Q: What does HSE06 give for ordered MoAs0.25P1.75 (P1)?
A: The calculated band gap is 0.0 eV.

Q: What does r2SCAN give for intermetallic FeNiIr2 (P4/mmm)?
A: The formation energy from the elements is -0.1 eV/atom.

Q: What does HSE06 give for Ga2AlN3 (gallium aluminum nitride) (Cmc2_1)?
A: The volume per atom is 11 A^3/atom.

Q: What does r2SCAN+rVV10 give for Cl4FNp (I4/m)?
A: The energy separation to the next valence band of the same spin is 0.30 eV.

Q: What does r2SCAN give for CaY2SnO6 (R-3)?
A: The average QTAIM atomic volume of Ca is 11.6 Å³, the average QTAIM atomic volume of Y is 13.6 Å³, the average QTAIM atomic volume of Sn is 9.9 Å³ and the average QTAIM atomic volume of O is 15.3 Å³.

Task: estimate the HSE06 result for the (010) surface of In3BAs2Sb2 (Cm) (4.2 Å film).
Answer: surface ionization energy 5.3 eV

Task: estimate the r2SCAN+rVV10 result for P-4m2 Si3Ge(112) [diamond structure (110)] on F-43m ZnS(110).
Answer: W_sep 2.00 J m-2 and minimum film–substrate interatomic distance 2.25 Å

Q: What does r2SCAN+rVV10 give for TlGaI4 (thallium gallium iodide) (P2_1/c)?
A: The E above hull is 0.0 meV/atom, the cohesive energy of the solid is 2.52 eV/atom, the ρ_calc is 5.31 g/cm^3 and the formation enthalpy with spin-orbit coupling is -0.610 eV/atom.

Task: estimate the r2SCAN result for BiOsO4 (bismuth osmium oxide) (P-1).
Answer: formation energy from the elements -1.2 eV/atom

Task: estimate the r2SCAN with HSE06 band edges result for Li3HoSb2 (lithium holmium antimonide) (P-3m1).
Answer: p-type Fermi-level pinning energy relative to the valence band maximum -1.12 eV and n-type doping limit below the CBM -0.56 eV

Task: estimate the r2SCAN result for monoclinic Ga2S3 (Cc).
Answer: average phonon frequency of the Ga atoms 180 cm⁻¹ and average phonon frequency of the S atoms 263 cm⁻¹

Task: estimate the PBEsol result for a (100)-oriented film of intermetallic Ti2PtNi2 (≈10-Å-thick layer with the outermost Ni substituted by Co, indices in the ordered crystal's lattice basis).
Answer: average nearest-neighbour interatomic distance 2.447 Å, geometric thickness (center to center of the outermost atoms) 8.648 Å and distance from a substituent to the closest unsubstituted atom of the slab 2.409 Å